Simulation summary

Within DFT (r2SCAN), Hf2ZrCo3 in P4/mmm is found to have a shear modulus of 78.3 GPa, a Young's modulus of 199 GPa, a Poisson ratio of 0.27, a density of 10.7 g/cm³, a hydrostatic bulk modulus of 145 GPa and a universal anisotropy index of 0.01.
Within r2SCAN+U shifted to the HSE06 gap, ZrV2O6 in Cm is found to have a refractive index at long wavelengths of 2.25, an electronic permittivity of 5.06, a refractive index at 589 nm of 2.34, a birefringence at long wavelengths of 0.143, a birefringence at 589 nm of 0.173 and a Abbe number of 17.
triclinic PtB2S4O16 in P-1, no. 2 was studied in r2SCAN+rVV10, where its hole mass (along a) equals 10 m_e.
Within DFT (r2SCAN), triclinic Sm3(BO3)S3 in P-1, no. 2 (calculated at 600 K) is found to have a frequency below which heat is carried (50%) of 46 cm-1 and a frequency below which heat is carried (90%) of 118 cm-1.